LDA predicts that Cd3ZnSe4 (R3m) has a volume of the conventional unit cell (hexagonal axes) of 612.8 Å³ and a number of formula units Z of 3. SevenNet-l3i5 (machine-learned potential) gives Cs<sub>2</sub>SeO<sub>3</sub> (cesium selenite) (P-3m1, trigonal) a volume of the conventional unit cell of 311.7 Å³ and a number of atoms in the cell of 12. PBEsol predicts that SnCdS<sub>2</sub> (C2, monoclinic) has a cell volume of 189.2 Å³, a number of formula units Z of 2 and a volume per atom of 23.65 Å³. PET-OMat-S (machine-learned potential) predicts that RbCdSbBr₂Cl₄ (C2) has a unit cell volume (Z = 2) of 649.3 Å³.